Simulation summary

crystal & space group & system & functional & remark & calculated band-gap energy [eV] \\
\hline
tetragonal TeI$_4$ (tellurium(IV) iodide) & I4$_1$/amd & ε$_{biax}$ = +2.4% in the (001) plane, all other strains zero & HSEsol & doubtful: the step to a band edge, which was taken from another method's bands, may not hold here & 2.57 \\
monoclinic AgCrBr$_4$ & P2/m & - & HSE06 hybrid DFT & - & 1.68 \\